First-principles data

Zn substituting for Ag (11-fold site) in Au2Ag7 (P-62m) (1 in 21) was studied in DFT (PBEsol), where its D(E) averaged from about 0.4 eV below to about 0.4 eV above E_F equals 0.263 states/eV per atom.

Within r²SCAN+rVV10, C12H11IN2S (#9) is found to have an elastic modulus c11 of 18.4 GPa, an elastic modulus c12 of 6.7 GPa, an elastic modulus c13 of 9.1 GPa, an elastic modulus c22 of 27.5 GPa, an elastic modulus c23 of 6.7 GPa and an elastic modulus c33 of 14.9 GPa.